crystal & symmetry & case & functional & remark & result \\
\hline
CoO & R-3m & temperature: 600 K & r2SCAN+U & - & median mean free path of heat-carrying phonons 8.6 nm; median heat-carrier speed 3.4 km/s; median relaxation time of heat-carrying phonons 2.6 ps \\
Zn5Ir2Ba & Immm & - & r²SCAN & - & zz component of the Ba electric-field-gradient tensor in its principal axis system -11.6 ×10²¹ V/m²; η_Q(Ba) 0.46; absolute value of eQV_zz/h at the barium nucleus 66.3 MHz; highest NQR transition frequency for Ba 34.3 MHz \\
N2S7 & P-1 & - & PBE0 & - & calculated band gap E_g 3.73 eV \\
film of W(111) [Im-3m] on AlSb(111)B [F-43m], coincidence cell 3 & - & - & r2SCAN+rVV10 & - & closest atomic contact across the interface 2.63 Å; potential step due to the interface dipole -1.03 eV \\
MgGa2SiN4 & I-42m & N vacancy & HSE & - & (-/0) acceptor level above the valence band 3.78 eV; (-/0) acceptor level below the conduction band 0.41 eV \\
Sr8Fe8O23 & I4/mmm & - & HSE & the magnetic order is undecided & highest magnetic moment on any atom 3.93 Bohr magnetons; volume magnetization μ_0M 0.41 T; magnetic energy difference ΔE = E_other − E_FM (lowest-energy other order) -29 meV per magnetic atom \\
AlGaTe3 & Cc & - & strained cells' stresses (r2SCAN+rVV10) & - & longitudinal modulus used as AMSET input 57 GPa \\
CdBiS2Br & C2/m & - & HSE & - & calculated band gap E_g 2.58 eV \\
Am2O2Se & P-3m1 & - & r²SCAN & - & average volume per atom 18.8 Å3/atom \\
CdRb2I3Cl & Immm & - & HSE & - & calculated band gap E_g 2.80 eV \\
Li2PbO3 & C2/c & - & r²SCAN & - & average Bader charge of Li 0.91 e; average Bader charge of Pb 2.05 e; average Bader charge of O -1.29 e \\
GaPd3Sc & Cmcm & - & r²SCAN & - & wavelength of the reflectance dip 390 nm; reflectivity at the bottom of the spectral dip 39 % \\
Zn0.71Si0.29O1.29 glass & - & - & r2SCAN with HSE06's shift & a learned potential made the glass & RI at 633 nm 1.791 \\
Sr3Mn2O6 & I4/mmm & - & r2SCAN+U & - & electron effective mass m* 1.10 mₑ \\
HgCa2Tl3F9 & P-3m1 & - & r2SCAN with spin–orbit coupling & - & valence-band spin-splitting energy 0.00 meV; valence-band spin-splitting strength α_v 0.00 eV Å; conduction-electron spin splitting 0.00 meV; coefficient α of the linear-in-k spin splitting in the conduction band 0.00 eV Å \\
TiLa4O4Se4 & C2/m & - & r²SCAN & - & bulk modulus 70 GPa \\